DFT results

At the Boltzmann equation in r²SCAN level, ilmenite-type NaNbO3 (R-3) shows a share of the lattice thermal conductivity that is tunnelling between modes at 300 K by the Boltzmann equation in r2SCAN of 7.38 %, a ratio of the best direction's lattice thermal conductivity to the worst's at 300 K by the Boltzmann equation in r2SCAN of 2.14, a lattice thermal conductivity in its worst direction at 300 K by the Boltzmann equation in r2SCAN of 2.85 W/(m K), a mean width of the phonons, as a share of their frequency, at 300 K by the Boltzmann equation in r2SCAN of 2.59 % and a mean lattice thermal conductivity in r2SCAN at 300 K of 5.01 W/(m K).
According to r²SCAN+rVV10 with HSE06 band edges, antisite Se on the Ga sublattice in orthorhombic Ga₂BaSe₄ (Cccm) has a unpaired electrons (charge +1) of 0.00, a unpaired electrons (charge 0) of 1, a unpaired electrons (charge -1) of 0.00, a unpaired electrons (charge -2) of 1 and a unpaired electrons (charge -3) of 0.00.
According to HSE06, Fr2MnCl4 (I4/mmm) has a lattice constant a of 5.221 Å and a lattice constant c of 17.34 Å.
According to r2SCAN, CaAu2Zn6 (P4/mmm) has a nearest neighbours (Au–Zn) of 2.62 Å, a nearest neighbours (Zn–Zn) of 2.68 Å and a nearest neighbours (Ca–Au) of 3.15 Å.
In experiments on ZnTe (cubic, F-43m) at ambient pressure, the band gap is 2.25 eV (300 K). At the HSE06 level, hexagonal ZnTe (P6₄22) (P = 2 GPa) shows a calculated band gap of 1.48 eV.
At the r²SCAN+rVV10 shifted to the HSE06 gap level, monoclinic Au₂BaGeSe₂S₂ (C2) shows a calculated onset above band gap of 1.06 eV, an onset of direct absorption at 10 per μm of 2.94 eV, a direct absorption at 589 nm of 0.36 per μm and an efficiency of an ideal solar cell 0.5 μm thick by direct absorption of 12.4 %.
According to r²SCAN+rVV10, SnBrCl (Pnma) has a mean Bader basin volume (Sn) of 23.1 Å³, a mean Bader basin volume (Br) of 35.1 Å³ and a mean Bader basin volume (Cl) of 27.0 Å³.
According to r²SCAN+rVV10, tetragonal Ga₂SrTe₄ (I4/m) has an energy above hull of 83 meV/atom, a cohesive energy of 3.37 eV/atom, a density of 5.21 g/cm³ and a formation energy with spin-orbit coupling of -0.786 eV/atom.